First-principles data

With HSE06 hybrid DFT, we obtain for Mg3V2O8 in R-3m a calculated bandgap of 4.98 eV. Experiment gives Mg3V2O8 (Cmce) an optical gap of 3.85 eV (fundamental absorption boundary, optical absorption).
With HSE06 hybrid DFT, we obtain for a random alloy of Mg0.938Ni0.062S in Fm-3m a calculated bandgap of 3.14 eV.
With sX-LDA, we obtain for GaAlPBi in Pmm2 (remark: doubtful: the gap is so narrow that the bands may be crossed or inverted) a calculated bandgap of 0.02 eV.
Calculations on MnAl2H5 in I4mm with r2SCAN meta-GGA yield a calculated bandgap of 0.96 eV.